Calculated properties

[DFT-r2SCAN] CaLaAg4 (Imm2): E_f = -0.29 eV/atom
[DFT-r2SCAN] Y2IrPd (Fm-3m): E_f = -0.92 eV/atom